Simulation summary

the study of doping limits (r2SCAN, against HSE06's band edges) gives CdGeN2 in Pna21 a lowest Fermi level attainable by p-type doping, referenced to the VBM of 1.43 eV and an n-type doping limit below the CBM of -1.15 eV.
the study of doping limits (r2SCAN+rVV10, against HSE06's band edges) predicts that BiCuSnO2S in P4/nmm has a lowest Fermi level attainable by p-type doping, referenced to the VBM of 0.30 eV and an n-type doping limit below the CBM of 0.53 eV.
the study of doping limits (r2SCAN, against HSE06's band edges) predicts that tetragonal copper magnesium tin selenide (Cu2MgSnSe4) in I-42m, No. 121 has a lowest Fermi level attainable by p-type doping, referenced to the VBM of 0.22 eV and an n-type doping limit below the CBM of 0.23 eV.
the study of doping limits (r2SCAN, against HSE06's band edges) gives ZnIn2TiO6 in Ibca a lowest Fermi level attainable by p-type doping, referenced to the VBM of 2.19 eV and an n-type doping limit below the CBM of 1.24 eV.
the study of doping limits (r2SCAN, against HSE06's band edges) gives cubic SnO2 in Pa-3, No. 205 a lowest Fermi level attainable by p-type doping, referenced to the VBM of 1.30 eV and an n-type doping limit below the CBM of -2.32 eV.